Task: estimate the r2SCAN+rVV10 result for Br5 Cs2 F1 Pb2 (space group Amm2).
Answer: nearest neighbours (Pb–F) 2.34 Å, nearest neighbours (Pb–Br) 2.91 Å, nearest neighbours (Cs–F) 3.59 Å and nearest neighbours (Cs–Br) 3.69 Å

Task: estimate the r2SCAN result for Au2 Pt2 Y5 (space group Cmce).
Answer: nearest neighbours (Pt–Pt) 2.78 Å, nearest neighbours (Y–Pt) 2.94 Å and nearest neighbours (Y–Au) 2.98 Å